DFT results

Task: estimate the r2SCAN+rVV10 result for YUSe4 [C2/m].
Answer: theoretical monolayer bandgap E_g 1.03 eV, theoretical monolayer direct band gap 1.12 eV and theoretical E_g (monolayer, with SOC) 0.94 eV

Q: What does HSE06 hybrid DFT give for HoBiI6 [C2, No. 5] (remark: 4f levels left out)?
A: The theoretical monolayer bandgap E_g is 3.87 eV.